We ran r2SCAN meta-GGA on LiBr (F-43m, no. 216) and found that its volume of the unit cell (8 atoms) is 199.9 Å³. We ran r2SCAN+rVV10 on Tl3Mn2ZrSe6 (C2/m) and found that its unit-cell volume (24 atoms) is 593.0 Å³. When AuCu3Al2 (I41/amd, no. 141) is calculated with PET-OMat-S (machine-learned potential), the unit cell volume (Z = 4) is 330.7 Å³. When ZrSe2 (Fm-3m, no. 225) is calculated with DFT (PBEsol), the unit cell volume is 280.5 Å³ and the number of atoms in the cell is 12. When BaZnGa2Ge (I-4m2, no. 119) is calculated with SOGGA, the volume of the unit cell is 211.6 Å³ and the number of formula units Z is 2. We ran MACE-MPA-0 (machine-learned potential) on AlInGa2S4Se2 (P1, no. 1) and found that its volume of the unit cell (10 atoms) is 251.9 Å³. We ran LAK on filled skutterudite CeFe4P12 (Im-3, no. 204) and found that its unit cell volume (Z = 2) is 479.7 Å³. When PdNi2ZnSb4 (P2/m) is calculated with DFT (PBE), the volume of the conventional unit cell (8 atoms) is 158.6 Å³. When laurite (RuS2) is calculated with PET-OMAD-S (machine-learned potential), the conventional cell volume (12 atoms) is 173.6 Å³ and the volume per atom is 14.47 Å³. We ran SevenNet-0 (machine-learned potential) on InAlO3 (R32, no. 155) and found that its cell volume (hexagonal axes, 30 atoms) is 327.4 Å³. We ran r2SCAN meta-GGA on TiRuAs (Pnma, no. 62) and found that its volume of the unit cell is 179.3 Å³ and its number of formula units Z is 4. When Ru3Ni2Al5 (P2/m, no. 10) is calculated with DFT (PBEsol), the conventional cell volume is 126.4 Å³ and the number of formula units Z is 1. When NbW (Pm-3m, no. 221) is calculated with DFT (PBE), the cell volume V (2 atoms) is 33.90 Å³. We ran r2SCAN meta-GGA on Zr2Mn3Ir (R-3m, no. 166) and found that its unit cell volume (hexagonal axes) is 293.9 Å³ and its number of atoms in the cell is 18. When Li4GeS4 (Pnma, no. 62) is calculated with DFT (PBEsol), the volume of the conventional unit cell (Z = 4) is 657.0 Å³. When SrSiTeO6 (P-6c2, no. 188) is calculated with DFT (PBEsol), the unit cell volume (18 atoms) is 230.7 Å³ and the volume per atom is 12.82 Å³. When In3Se2S (Cm, no. 8) is calculated with PET-OMat-S+D3(BJ) (machine-learned potential), the unit cell volume is 679.2 Å³ and the number of atoms in the cell is 24. We ran r2SCAN+rVV10 on Ba2Cu6P3 (P-62m, no. 189) and found that its unit cell volume is 215.4 Å³, its number of atoms in the cell is 11 and its volume per atom is 19.58 Å³. When HfTiTa6Si4 (Amm2) is calculated with r2SCAN meta-GGA, the cell volume V (24 atoms) is 388.3 Å³. When W2PbP (Cmm2, no. 35) is calculated with PET-OMAD-S (machine-learned potential), the volume of the unit cell (Z = 2) is 138.6 Å³. When LiMgF3 (R-3, no. 148) is calculated with PBE0, the unit cell volume (hexagonal axes) is 306.0 Å³, the number of atoms in the cell is 30 and the volume per atom is 10.20 Å³. We ran r2SCAN+U on Mo2P4O15 (P21/c, no. 14) and found that its volume of the unit cell is 589.3 Å³ and its number of atoms in the cell is 42. We ran DFT (PBE) on Si7C (P-43m, no. 215) and found that its unit cell volume (8 atoms) is 140.8 Å³. We ran OFR2 on Cs2ZrClBr5 (I4mm, no. 107) and found that its conventional cell volume (18 atoms) is 612.0 Å³.